[r²SCAN] Hf4CN3 (space group R-3m, rhombohedral): bulk resistivity times mean free path along the axis where the product is largest = 11.9 ×10⁻¹⁶ Ω m²
[r²SCAN] NbMnB3 (space group Cmcm): bulk resistivity times mean free path along the axis where the product is largest = 30.8 ×10⁻¹⁶ Ω m²
[r²SCAN] Fe6CoRu (space group R-3m): bulk resistivity times mean free path along the axis where the product is largest = 19.1 ×10⁻¹⁶ Ω m², transport spin polarization Pt = -46 %
[r2SCAN+rVV10] Ba3YMnS6 (space group R-3c): bulk resistivity times mean free path along the axis where the product is largest = 90.6 ×10⁻¹⁶ Ω m², transport spin polarization Pt = 100 %
[r²SCAN] Sr2Pd6Bi (space group C2/m, monoclinic): bulk resistivity times mean free path along the axis where the product is largest = 24.3 ×10⁻¹⁶ Ω m²
[r²SCAN] Pt4Cu5Ge (space group P-1): bulk resistivity times mean free path along the axis where the product is largest = 17.4 ×10⁻¹⁶ Ω m²
[r²SCAN] MoPd2Ge3 (space group Pmc21, orthorhombic): bulk resistivity times mean free path along the axis where the product is largest = 45.3 ×10⁻¹⁶ Ω m²
[r²SCAN] CuAu3Zn2 (space group Cmmm, orthorhombic): bulk resistivity times mean free path along the axis where the product is largest = 9.04 ×10⁻¹⁶ Ω m²